First-principles data

When Fe2SiZn [P4/mmm, no. 123] is calculated with TM (remark: another spin order may be lower), the net magnetic moment is 1.36 μB/formula unit.